Calculated properties

Crystal; Symmetry; Functional; Reflectivity difference ΔR between polarisations at λ = 532 nm [points]
rock-salt ThN; Fm-3m; r²SCAN; 0